First-principles data

SevenNet-0 (machine-learned potential) predicts that SrAl$_2$ZrO$_6$ (space group R32) has a cell volume (hexagonal axes, 30 atoms) of 314.9 Å³.

SCAN+rVV10 gives SmSnO (space group P4/nmm) a volume of the conventional unit cell of 129.1 Å³ and a number of formula units Z of 2.